| crystal | symmetry | case | functional | remark | result | experimental value |
|---|---|---|---|---|---|---|
| α-Ga₄GeO₈ | - | - | r²SCAN | - | bulk elastic modulus 176 GPa | - |
| orthorhombic Sc₃Mn₂Si₃ | Cmcm | - | r²SCAN | - | elastic stiffness constant C44 73.3 GPa; elastic stiffness constant C55 83.8 GPa; elastic stiffness constant C66 97.1 GPa | - |
| monoclinic Ag₂Al₂GeO₆ | C2/m | - | r²SCAN | - | B/G 3.09; speed of longitudinal sound waves 5.93 km/s; shear sound velocity 2.82 km/s; average elastic wave velocity vm 3.17 km/s; TD 414 K; theoretical minimum κL 1.2 W/m·K | - |
| CsClO4 | Pnma | holes | r2SCAN+SOC | The holes are so heavy that they may hop rather than move in bands, which the calculation assumes | S at carrier concentration 1e+18 cm⁻³ and T = 300 K 867 μV K⁻¹; S at carrier concentration 1e+19 cm⁻³ and T = 300 K 668 μV K⁻¹; S at carrier concentration 1e+20 cm⁻³ and T = 300 K 470 μV K⁻¹; S at carrier concentration 1e+21 cm⁻³ and T = 300 K 272 μV K⁻¹ | - |
| wurtzite ZnO | P63mc | O migration by the vacancy mechanism, charge: -2, path: the easiest that leads in all three directions | r2SCAN on a learned potential's paths | - | migration energy for three-dimensional diffusion 1.47 eV | - |
| triclinic Cu₈Ga₇BO₁₆ | P1 | - | r²SCAN | - | volume per atom 11.5 Å³ per atom | - |
| orthorhombic ZnCrTiS₄ | Imma | at 300 K | r²SCAN | - | wavenumber below which modes carry 50% of the heat in a polycrystal with 100 nm grains 75 cm-1; wavenumber below which modes carry 90% of the heat in a polycrystal with 100 nm grains 176 cm-1 | - |
| monolayer PbI2 on AuIn2(111) | - | - | r2SCAN+rVV10 | - | unrelaxed work of separation W_sep 0.294 J/m2; sheet-to-surface distance 2.90 angstrom; contact work function 4.23 eV; sheet-induced vacuum level shift -0.117 eV | - |
| Sc2MnGeC | P4/mmm | - | r²SCAN | - | EFG tensor eigenvalue Vzz for C 0.06 ×10²¹ V/m²; C quadrupolar asymmetry parameter ηQ 0.54 | - |
| hawleyite (CdS) | - | interstitial W | r2SCAN with HSE06 band edges | further charges may be stable | zero-phonon energy for electron capture at a centre of charge +4 1.22 eV; E_rel (e⁻ capture at q = +4) 0.34 eV; average phonon energy for electron capture in charge state +4 21 meV; Huang–Rhys factor (lower bound) for electron capture in the +4 charge state 15.9; classical electron capture barrier ΔEb (initial charge +4) 0.57 eV; emission maximum assuming radiative electron capture by a center of charge +4 0.88 eV | - |
| tetragonal HfPdGa₅ | P4/mmm | - | r²SCAN | - | shortest Pd–Ga bond length 2.55 angstrom; Ga–Ga nearest-neighbor distance 2.79 angstrom; shortest Hf–Ga bond length 2.85 angstrom | - |
| rhombohedral BaPdZn₂ | R3̄m | +2.4% biaxial strain in the (0001) plane | HSE | - | lowest optical phonon frequency at Γ (imaginary shown as negative) 46.69 cm-1 | - |
| cubic ZnTe(110) on cubic MgS(100) | - | - | r2SCAN+rVV10 with HSE06 band edges | - | valence-band offset (ZnTe minus MgS) 0.50 eV; conduction-band offset (ZnTe minus MgS) -1.30 eV | - |
| orthorhombic Sr₂MnAlSe₅ | Cmc2₁ | - | HSE | - | calculated band gap 0.00 eV | - |
| CuPtO2 | Pmna | - | r²SCAN | - | shear modulus μ 48.7 GPa; modulus of elasticity in tension 134 GPa; Poisson's ratio (μ) 0.38; crystal density 10.2 g/cm3; inverse volume compressibility 175 GPa; universal anisotropic index 1.3 | - |
| LaSc2S3 | P-3m1 | - | r²SCAN | - | interband ε2 at 0.5 eV 47; interband ε2 at 0.75 eV 12; interband ε2 at 1 eV 5.2; interband ε2 at 1.25 eV 3.4; interband ε2 at 1.5 eV 2.3; interband ε2 at 2 eV 1.5 | - |
| tetragonal TiTaCuAu | P4mm | - | r²SCAN | - | Ta quadrupolar coupling magnitude 666 MHz; maximum tantalum nuclear quadrupole resonance (NQR) frequency 143 MHz; EFG tensor eigenvalue Vzz for Cu -0.09 ×10²¹ V/m²; Cu quadrupolar asymmetry parameter ηQ 0.00 | - |
| Sr2PdCu4Ga3 | P-4m2 | - | r²SCAN | - | Sr 4d contribution to N(EF) in states per eV per Sr atom 0.43; Pd 4d contribution to N(EF) in states per eV per Pd atom 0.24; Cu 3d contribution to N(EF) in states per eV per Cu atom 0.12; Ga 4s contribution to N(EF) in states per eV per Ga atom 0.063; Ga 4p contribution to N(EF) in states per eV per Ga atom 0.66 | - |
| triclinic RbPt(SO₄)₂ | P1̄ | at 300 K | r²SCAN | - | lattice contribution to the thermal conductivity parallel to a 2.8 W/m·K; phonon thermal conductivity along b 0.73 W/m·K; lattice thermal conductivity κl in the c direction 1.0 W/m·K | - |
| monoclinic LaAgMgTe₃ | P2₁/m | - | r2SCAN+rVV10 | - | pressure derivative of the band gap -40.9 meV/GPa; calculated dE_g/d ln V 1.73 eV; calculated derivative of the smallest direct gap with respect to ln V 1.80 eV; inverse volume compressibility 42.3 GPa | - |
| cubic Zn₃BeTe₄ | P4̄3m | Zn-site Li | r2SCAN+rVV10 with HSE06 band edges | - | transition level ε(0/−) measured from the VBM 0.10 eV; transition level ε(0/−) measured down from the CBM 2.68 eV | - |
| rhombohedral Na₆PdP₂ | R3̄m | - | r²SCAN | - | number of electrons in occupied 4d states per Pd atom 9.6; DOS-weighted average of E − E_VBM over occupied Pd 4d states -2.35 eV; number of electrons in occupied 3p states per P atom 4.6; DOS-weighted average of E − E_VBM over occupied P 3p states -1.89 eV | - |
| trigonal Cs₃As₅O₉ | P31m | CB electrons | HSE06+SOC | - | S at carrier concentration 1e+18 cm⁻³ and T = 300 K -439 μV K⁻¹; S at carrier concentration 1e+19 cm⁻³ and T = 300 K -246 μV K⁻¹; S at carrier concentration 1e+20 cm⁻³ and T = 300 K -88 μV K⁻¹; S at carrier concentration 1e+21 cm⁻³ and T = 300 K -25 μV K⁻¹ | - |
| orthorhombic TmSCl | Pmmn | - | r2SCAN+rVV10 | - | hole effective mass along [010] 0.40 m₀; m*h,a 0.83 m₀ | - |
| Ti3NbCo | C2/m | - | r2SCAN+SOC | - | spin magnetization μ₀M 0.08 T | - |
| orthorhombic SrCaSiO₄ | Cmcm | - | HSE | - | calculated smallest valence-to-conduction band gap at the same k-point 5.957 eV | - |
| trigonal TmNiI | P3̄m1 | - | r2SCAN+rVV10 | 4f levels left out | calculated band gap of the free-standing monolayer 0.00 eV | - |
| tetragonal Pt₂AuAl | P4/mmm | - | r²SCAN | - | shortest Pt–Al bond length 2.77 angstrom; shortest Pt–Au bond length 2.77 angstrom | - |
| tetragonal CuIn₂ | P4/mmm | - | GGA-PBEsol | without LO-TO splitting | ω_max(Γ) 185 cm-1 | - |
| tetragonal Ti₃RuZn₂ | I4/mmm | I4/mmm order with 67% unlike pairs | PET-OMat-S (machine-learned potential) | - | ΔEf -0.33 eV/atom | - |
| La2Y3 | Pnma | - | r²SCAN | - | ΔEf 0.05 eV/atom | - |
| HgCd3Te4 | Amm2 | - | GGA-PBEsol | - | calculated band gap 0.17 eV | Cd0.75Hg0.25Te (alloy, F-43m): optical gap 1.03 eV (film, electrodeposited, annealed at 300 C, optical absorption) |